Calculated properties

| crystal | symmetry | functional | unit cell volume [Å³] | number of atoms in the cell |
|---|---|---|---|---|
| B3NP2 | Imm2 | GFN1-xTB (tight binding) | 116.9 | 12 |